First-principles data

Crystal  Space group  System  Method  Remark  Result
C1 K1 N1  Pmmn, #59  -  PBE+D3  -  effective isotropic shear modulus μ 5.92 GPa; polycrystalline Young's modulus E 15.9 GPa; Poisson's ratio (polycrystalline average) 0.346
BaCu2InSe3S  Cm  -1.5% uniaxial strain along [010]  DFT (r2SCAN)  -  longest center-to-vertex distance in the Ba coordination polyhedron 3.401 Å; average transverse strain 0.645 %
UFeSi  Pnma  -  DFT (r2SCAN)  the magnetic order is undecided  maximum magnetic moment on an individual atom 2.05 μB; spontaneous magnetization 0.12 T; magnitude of the spin polarization at the Fermi level 12 %
Sc2NiSi  P21/m  (100) surface, no spin  DFT (r2SCAN)  -  WF 3.3 eV
In3Al2As5  R-3m  -  PET-MAD-S 1.6 (machine-learned potential)  -  formation energy from the elements -0.2 eV atom⁻¹
La6As2Te3Se  C2/m  -  r2SCAN+rVV10  -  electric field gradient V$_{zz}$ at As 0.76 ×10²¹ V/m²; (V$_{xx}$ − V$_{yy}$)/V$_{zz}$ at the As site 0.33; abs(C$_Q$) for As 5.75 MHz; highest pure quadrupole resonance frequency of arsenic 2.93 MHz; electric field gradient V$_{zz}$ at Se -0.36 ×10²¹ V/m²; (V$_{xx}$ − V$_{yy}$)/V$_{zz}$ at the Se site 0.31
La$_x$Sr$_{1-x}$Pd$_2$Ge$_2$ (x = 0.5)  I4/mmm, #139  random solid solution  DFT (r2SCAN)  -  energy of mixing 5.9 meV/atom; alloy interaction parameter 0.117 eV per shared site; density ρ 7.96 g cm⁻³; volume expansion relative to Vegard's rule -0.1 %
Ag1 La8 Zn2  C2/m, #12  -  DFT (r2SCAN)  -  cell volume per atom 31 Å³/atom